{"compound": "Al2 O4 V1", "space_group": "Pma2, No. 28", "method": "r2SCAN+U", "conventional cell volume (28 atoms) [Å³]": 268.2}
{"compound": "Mg3 Ni1 O4", "space_group": "Pm-3m, No. 221", "method": "r2SCAN+U", "conventional cell volume (Z = 1) [Å³]": 74.16}
{"compound": "K2PtAs2", "space_group": "Cmcm", "method": "DFT-HSE06", "conventional cell volume [Å³]": 575.2, "number of atoms in the cell": 20}
{"compound": "Pd3 Ta1", "space_group": "Pmmn, No. 59", "method": "MACE-MPA-0 (machine-learned potential)", "conventional cell volume [Å³]": 124.2, "number of formula units Z": 2}
{"compound": "Cs1 Hf2 N3", "space_group": "P-3m1, No. 164", "method": "PET-OMat-S (machine-learned potential)", "conventional cell volume [Å³]": 92.54, "number of atoms in the cell": 6, "volume per atom [Å³]": 15.42}
{"compound": "Hf1 O6 Pb2 Sn1", "space_group": "I4mm, No. 107", "method": "DFT-PBEsol", "conventional cell volume (Z = 2) [Å³]": 277.0}
{"compound": "Pt1 Te1", "space_group": "R-3m, No. 166", "method": "revPBE+D3", "conventional cell volume (hexagonal axes) [Å³]": 260.3, "number of formula units Z": 6}
{"compound": "Ti3Nb4WC8", "space_group": "R-3m", "method": "DFT-r2SCAN", "conventional cell volume (hexagonal axes, 48 atoms) [Å³]": 513.6}
{"compound": "Cr2 N3 P1 W2", "space_group": "P3m1, No. 156", "method": "DFT-PBE", "conventional cell volume (Z = 1) [Å³]": 81.78}
{"compound": "Bi1 Eu1 O9 W2", "space_group": "Pnma, No. 62", "method": "optB88-vdW", "conventional cell volume [Å³]": 744.6, "number of formula units Z": 4, "volume per atom [Å³]": 14.32}
{"compound": "Mn3Pt", "space_group": "Pm-3n", "method": "DFT-PBEsol", "remark": "not the ground state", "conventional cell volume (8 atoms) [Å³]": 93.91}
{"compound": "Ga2 Mg6 Pt1", "space_group": "P-62m, No. 189", "method": "DFT-r2SCAN", "conventional cell volume [Å³]": 171.5, "number of atoms in the cell": 9}
{"compound": "B1 Ga1 Ta2", "space_group": "Cm, No. 8", "method": "DFT-PBEsol", "conventional cell volume [Å³]": 117.3, "number of atoms in the cell": 8}
{"compound": "B1 F4 Na1", "space_group": "Pmn21, No. 31", "method": "DFT (LDA)", "conventional cell volume (Z = 2) [Å³]": 131.2}
{"compound": "Fe1 Mn1 Ni1 Pd1", "space_group": "P4mm, No. 99", "method": "DFT-r2SCAN", "conventional cell volume (4 atoms) [Å³]": 52.36}
{"compound": "Ba1 Sn1 Te2", "space_group": "R-3m, No. 166", "method": "HSEsol", "conventional cell volume (hexagonal axes, 12 atoms) [Å³]": 440.0}
{"compound": "Al2 Ga6 Hf1 Ti2 Zn1", "space_group": "P4/mmm, No. 123", "method": "DFT-r2SCAN", "conventional cell volume (Z = 1) [Å³]": 187.4}
{"compound": "Au1 Mg1 Rb1 S2", "space_group": "Cmme, No. 67", "method": "DFT-PBEsol", "conventional cell volume (20 atoms) [Å³]": 498.8, "volume per atom [Å³]": 24.94}
{"compound": "Ce5 O13 Sm2", "space_group": "R3m, No. 160", "method": "DFT-r2SCAN", "conventional cell volume (hexagonal axes, 60 atoms) [Å³]": 853.2}
{"compound": "Ga3 In1 P4", "space_group": "Pmm2, No. 25", "method": "PET-MAD-S 1.6+D3(BJ) (machine-learned potential)", "conventional cell volume [Å³]": 169.5, "number of formula units Z": 1}
{"compound": "Ag1 Hf1 Ti1", "space_group": "I4mm, No. 107", "method": "DFT-PBEsol", "conventional cell volume (6 atoms) [Å³]": 109.2}
{"compound": "B2 N1 P1", "space_group": "P3m1, No. 156", "method": "PET-OMat-S (machine-learned potential)", "conventional cell volume (4 atoms) [Å³]": 35.21}
{"compound": "B1 Ga3 P4", "space_group": "P-4m2, No. 115", "method": "r2SCAN+D3(BJ)", "conventional cell volume [Å³]": 141.4, "number of atoms in the cell": 8}
{"compound": "In1 Rb1 Te2", "space_group": "I4/mcm, No. 140", "method": "DFT-HSE06", "conventional cell volume (16 atoms) [Å³]": 604.2}
{"compound": "Cl6 Ga2 Mg1", "space_group": "C2/c, No. 15", "method": "r2SCAN+rVV10", "conventional cell volume [Å³]": 908.6, "number of atoms in the cell": 36}
{"compound": "Sc1 Si4 Zr1", "space_group": "F-43m, No. 216", "method": "r2SCAN+SOC", "conventional cell volume (24 atoms) [Å³]": 365.9}
{"compound": "Sb", "space_group": "Pm-3m, No. 221", "method": "vdW-DF", "conventional cell volume (1 atom) [Å³]": 32.56}
{"compound": "Sr2Pd5Ag5", "space_group": "Pmmm", "method": "DFT-r2SCAN", "conventional cell volume (12 atoms) [Å³]": 239.0}
{"compound": "Al1 O4 Ta1", "space_group": "I41md, No. 109", "method": "r2SCAN+rVV10", "conventional cell volume [Å³]": 245.8, "number of atoms in the cell": 24}
{"compound": "O10 Sb1 Ta3", "space_group": "Pm, No. 6", "method": "PET-OMat-S+D3(BJ) (machine-learned potential)", "conventional cell volume (Z = 1) [Å³]": 195.7}
{"compound": "NaCuNiSnO4", "space_group": "P2/m", "method": "DFT-r2SCAN", "conventional cell volume (Z = 2) [Å³]": 186.2}
{"compound": "Al1 Cr1", "space_group": "Pm-3m, No. 221", "method": "rSCAN", "remark": "not the ground state", "conventional cell volume (2 atoms) [Å³]": 27.86}